TaNi2Te2 [Pnma], ultrathin sheet, 1 layer by r2SCAN+D3(BJ) → cleavage energy 0.49 J/m2
GaSBr [Pmn21], sheet, 1 layer by MACE-MPA-0+D3(BJ) (machine-learned potential) → cleavage energy 0.27 J/m2